{"formula": "ordered SnS₀.₂₅Se₁.₅Te₀.₂₅", "sg": "P3m1", "xc": "HSE06+D3(BJ)", "E_f [eV per atom]": -0.41}
{"formula": "La₂Rh₄In₃", "sg": "Cmce", "xc": "DFT (r2SCAN)", "E_f [eV per atom]": -0.74}
{"formula": "SnPbSi₆C₄Ge₄", "sg": "Amm2", "xc": "DFT (r2SCAN)", "E_f [eV per atom]": 0.36}
{"formula": "Li₂SiO₃", "sg": "Cmc2₁", "lab value": "formation enthalpy = -1649.5 kJ/mol (orthorhombic, 298.15 K)", "xc": "r2SCAN+rVV10", "E_f [eV per atom]": -2.77}
{"formula": "LiLa₂PtO₆", "sg": "P2₁/c", "xc": "DFT (r2SCAN)", "E_f [eV per atom]": -2.47}
{"formula": "HfZr₂Pd₄Ge₂Si₂", "sg": "Immm", "xc": "SOGGA", "E_f [eV per atom]": -0.94}
{"formula": "RaSr4O5", "sg": "C2/m", "xc": "DFT (r2SCAN)", "E_f [eV per atom]": -2.89}
{"formula": "Ba₇HfZr₆O₂₁", "sg": "R-3", "xc": "DFT (r2SCAN)", "E_f [eV per atom]": -3.60}
{"formula": "Rb₅NpO₅", "sg": "C2/m", "xc": "r2SCAN+rVV10", "E_f [eV per atom]": -2.12}
{"formula": "Cu₄Fe₇In₁₂TiO₃₃", "sg": "P-6", "xc": "r2SCAN+U", "E_f [eV per atom]": -1.78}
{"formula": "NaAu(IO₃)₄", "sg": "P1", "xc": "DFT (r2SCAN)", "E_f [eV per atom]": -0.43}
{"formula": "trigonal Cs₃Sb₂Cl₉", "sg": "P321", "xc": "hybrid DFT (HSE06)", "E_f [eV per atom]": -1.51}
{"formula": "full-Heusler Co₂CrGe", "xc": "DFT (r2SCAN)", "E_f [eV per atom]": -0.10}
{"formula": "Hf₂CSe MAX phase", "xc": "SevenNet-0 (machine-learned potential)", "E_f [eV per atom]": -1.23}
{"formula": "Ti₅O₈", "sg": "R3", "xc": "r2SCAN+U", "E_f [eV per atom]": -3.17}
{"formula": "Pd2PtBi4", "sg": "C2/m", "xc": "r2SCAN+rVV10", "E_f [eV per atom]": -0.25}
{"formula": "Ca2Mg3Au2", "sg": "C2/m", "xc": "DFT (r2SCAN)", "E_f [eV per atom]": -0.58}
{"formula": "Sc₂SnSe₅", "sg": "P-1", "xc": "r2SCAN+rVV10", "E_f [eV per atom]": -1.38}
{"formula": "Nb6PtGa", "sg": "I4/mmm", "xc": "DFT (PBEsol)", "E_f [eV per atom]": -0.25}
{"formula": "MgTi₆Ru₆Al₂Bi₂", "sg": "I-4m2", "xc": "DFT (PBEsol)", "E_f [eV per atom]": -0.51}
{"formula": "C₅H₁₀Cl₂O₂", "sg": "Cc", "xc": "r2SCAN+rVV10", "E_f [eV per atom]": -0.41}
{"formula": "C₁₃H₁₃NO₃", "sg": "P-1", "xc": "r2SCAN+rVV10", "E_f [eV per atom]": -0.24}
{"formula": "CaRu₄B₄", "sg": "P4₂/n", "xc": "DFT (r2SCAN)", "E_f [eV per atom]": -0.41}
{"formula": "SnSi5Ge6", "sg": "P3m1", "xc": "DFT (r2SCAN)", "E_f [eV per atom]": 0.07}
{"formula": "Hg2BeTe3", "sg": "Cmc21", "xc": "DFT (r2SCAN)", "E_f [eV per atom]": -0.27}
{"formula": "MgZn₂Al₃", "sg": "Cmmm", "xc": "DFT (PBEsol)", "E_f [eV per atom]": 0.02}
{"formula": "Zn2SnTe4", "sg": "I-42m", "xc": "PET-OMAD-S (machine-learned potential)", "E_f [eV per atom]": -0.26}
{"formula": "CaPtGe₂", "sg": "Immm", "xc": "DFT (r2SCAN)", "E_f [eV per atom]": -0.79}
{"formula": "LaOs4Sb12", "sg": "Im-3", "xc": "BEEF-vdW", "E_f [eV per atom]": -0.13}
{"formula": "Mg(BF₄)₂", "sg": "P-3m1", "xc": "DFT (r2SCAN)", "E_f [eV per atom]": -3.29}
{"formula": "CeY₃Ru₃", "sg": "R3m", "xc": "DFT (r2SCAN)", "E_f [eV per atom]": -0.40}
{"formula": "Ba3WN4", "sg": "I-43m", "xc": "DFT (r2SCAN)", "E_f [eV per atom]": -0.91}